Simulation summary

| compound | symmetry | functional | result |
|---|---|---|---|
| monoclinic VInO<sub>4</sub> | C2/m, no. 12 | r2SCAN | ⟨q<sub>Bader</sub>⟩(In) 2.07 e; ⟨q<sub>Bader</sub>⟩(V) 2.30 e; ⟨q<sub>Bader</sub>⟩(O) -1.09 e |
| tetragonal Ta<sub>2</sub>TiO<sub>6</sub> | P4<sub>2</sub>/mnm, no. 136 | r²SCAN+U | ⟨q<sub>Bader</sub>⟩(Ti) 1.81 e; ⟨q<sub>Bader</sub>⟩(Ta) 3.00 e; ⟨q<sub>Bader</sub>⟩(O) -1.30 e |
| Sc7Hf | Fm-3m | r2SCAN | ⟨q<sub>Bader</sub>⟩(Hf) -3.45 e |
| trigonal Ga<sub>2</sub>Pt<sub>2</sub>YSr | P-3m1, no. 164 | r2SCAN | ⟨q<sub>Bader</sub>⟩(Sr) 1.42 e; ⟨q<sub>Bader</sub>⟩(Y) 1.78 e; ⟨q<sub>Bader</sub>⟩(Pt) -1.64 e; ⟨q<sub>Bader</sub>⟩(Ga) 0.04 e |
| CuPdO2 | Pmna | r²SCAN+U | ⟨q<sub>Bader</sub>⟩(Cu) 1.13 e; ⟨q<sub>Bader</sub>⟩(Pd) 0.87 e; ⟨q<sub>Bader</sub>⟩(O) -1.00 e |
| orthorhombic AlYO<sub>3</sub> | Imma, no. 74 | r2SCAN | ⟨q<sub>Bader</sub>⟩(Y) 2.23 e; ⟨q<sub>Bader</sub>⟩(Al) 2.60 e; ⟨q<sub>Bader</sub>⟩(O) -1.61 e |
| tetragonal CuPd<sub>12</sub>Mg<sub>3</sub> | P4/mmm, no. 123 | r2SCAN | ⟨q<sub>Bader</sub>⟩(Mg) 1.62 e; ⟨q<sub>Bader</sub>⟩(Pd) -0.43 e; ⟨q<sub>Bader</sub>⟩(Cu) 0.32 e |
| tetragonal RuCrTa<sub>6</sub> | I4/mmm, no. 139 | r2SCAN | ⟨q<sub>Bader</sub>⟩(Ta) 0.27 e; ⟨q<sub>Bader</sub>⟩(Cr) -0.11 e; ⟨q<sub>Bader</sub>⟩(Ru) -1.51 e |
| orthorhombic PtRuCoTa | Pmmm, no. 47 | r2SCAN | ⟨q<sub>Bader</sub>⟩(Ta) 1.54 e; ⟨q<sub>Bader</sub>⟩(Co) 0.09 e; ⟨q<sub>Bader</sub>⟩(Ru) -0.46 e; ⟨q<sub>Bader</sub>⟩(Pt) -1.16 e |
| tetragonal Co<sub>6</sub>VSi | P4/mmm, no. 123 | r2SCAN | ⟨q<sub>Bader</sub>⟩(V) 1.05 e; ⟨q<sub>Bader</sub>⟩(Co) -0.20 e; ⟨q<sub>Bader</sub>⟩(Si) 0.15 e |
| tetragonal Al<sub>2</sub>Pd<sub>9</sub>Ta | P4/mmm, no. 123 | r2SCAN | ⟨q<sub>Bader</sub>⟩(Ta) 1.64 e; ⟨q<sub>Bader</sub>⟩(Pd) -0.55 e; ⟨q<sub>Bader</sub>⟩(Al) 1.66 e |
| orthorhombic InCa<sub>3</sub>H<sub>2</sub> | Cmcm, no. 63 | r2SCAN | ⟨q<sub>Bader</sub>⟩(Ca) 1.35 e; ⟨q<sub>Bader</sub>⟩(In) -2.41 e; ⟨q<sub>Bader</sub>⟩(H) -0.82 e |
| tetragonal Sn<sub>4</sub>Pt<sub>3</sub>MnBa<sub>2</sub> | P-4m2, no. 115 | r2SCAN | ⟨q<sub>Bader</sub>⟩(Ba) 1.29 e; ⟨q<sub>Bader</sub>⟩(Mn) 0.47 e; ⟨q<sub>Bader</sub>⟩(Pt) -1.29 e; ⟨q<sub>Bader</sub>⟩(Sn) 0.21 e |
| triclinic C<sub>15</sub>H<sub>14</sub>O<sub>2</sub>S | P-1, no. 2 | r²SCAN+rVV10 | ⟨q<sub>Bader</sub>⟩(C) 0.06 e; ⟨q<sub>Bader</sub>⟩(H) 0.09 e; ⟨q<sub>Bader</sub>⟩(O) -1.23 e; ⟨q<sub>Bader</sub>⟩(S) 0.22 e |
| tetragonal PdRhY<sub>2</sub> | P4/mmm, no. 123 | r2SCAN | ⟨q<sub>Bader</sub>⟩(Y) 1.63 e; ⟨q<sub>Bader</sub>⟩(Rh) -1.73 e; ⟨q<sub>Bader</sub>⟩(Pd) -1.53 e |
| SrPdAs | P63/mmc | r2SCAN | ⟨q<sub>Bader</sub>⟩(Sr) 1.44 e; ⟨q<sub>Bader</sub>⟩(Pd) -0.60 e; ⟨q<sub>Bader</sub>⟩(As) -0.84 e |
| orthorhombic IrLa<sub>3</sub>O<sub>7</sub> | Cmcm, no. 63 | r2SCAN | ⟨q<sub>Bader</sub>⟩(La) 2.15 e; ⟨q<sub>Bader</sub>⟩(Ir) 2.01 e; ⟨q<sub>Bader</sub>⟩(O) -1.21 e |
| orthorhombic Ti<sub>5</sub>Si<sub>2</sub>Te<sub>2</sub> | Cmce, no. 64 | r2SCAN | ⟨q<sub>Bader</sub>⟩(Ti) 1.19 e; ⟨q<sub>Bader</sub>⟩(Si) -1.70 e; ⟨q<sub>Bader</sub>⟩(Te) -1.28 e |
| monoclinic SnRbBrCl<sub>2</sub> | P2<sub>1</sub>/m, no. 11 | r²SCAN+rVV10 | ⟨q<sub>Bader</sub>⟩(Rb) 0.87 e; ⟨q<sub>Bader</sub>⟩(Sn) 1.18 e; ⟨q<sub>Bader</sub>⟩(Br) -0.67 e; ⟨q<sub>Bader</sub>⟩(Cl) -0.69 e |
| tetragonal Ga<sub>3</sub>Cr | P4<sub>2</sub>/mnm, no. 136 | r2SCAN | ⟨q<sub>Bader</sub>⟩(Cr) 0.14 e; ⟨q<sub>Bader</sub>⟩(Ga) -0.05 e |
| monoclinic (H<sub>3</sub>O)<sub>2</sub>GeF<sub>6</sub>·2H<sub>2</sub>O | P2<sub>1</sub>/c, no. 14 | r²SCAN+rVV10 | ⟨q<sub>Bader</sub>⟩(Ge) 2.80 e; ⟨q<sub>Bader</sub>⟩(O) -1.23 e; ⟨q<sub>Bader</sub>⟩(H) 0.67 e; ⟨q<sub>Bader</sub>⟩(F) -0.75 e |
| rhombohedral InYTl<sub>2</sub>I<sub>6</sub> | R3, no. 146 | r²SCAN+rVV10 | ⟨q<sub>Bader</sub>⟩(Tl) 0.63 e; ⟨q<sub>Bader</sub>⟩(Y) 1.97 e; ⟨q<sub>Bader</sub>⟩(In) 0.66 e; ⟨q<sub>Bader</sub>⟩(I) -0.65 e |
| monoclinic Ac<sub>2</sub>CeRb<sub>3</sub>S<sub>6</sub> | C2/m, no. 12 | r²SCAN+rVV10 | ⟨q<sub>Bader</sub>⟩(Rb) 0.80 e; ⟨q<sub>Bader</sub>⟩(Ce) 1.90 e; ⟨q<sub>Bader</sub>⟩(Ac) 2.06 e; ⟨q<sub>Bader</sub>⟩(S) -1.40 e |
| rhombohedral Ag<sub>2</sub>MgBa | R3m, no. 160 | r2SCAN | ⟨q<sub>Bader</sub>⟩(Ba) 1.16 e; ⟨q<sub>Bader</sub>⟩(Mg) 1.05 e; ⟨q<sub>Bader</sub>⟩(Ag) -1.11 e |